Pt2Ni5 (I4/mmm), (001) surface, 12.0 Å film by PBEsol+DMFT → Sommerfeld parameter γ 88.20 mJ/(mol K²)
Rh3Al4 (C2/m) by PBEsol+DMFT → Sommerfeld parameter γ 8.610 mJ/(mol K²)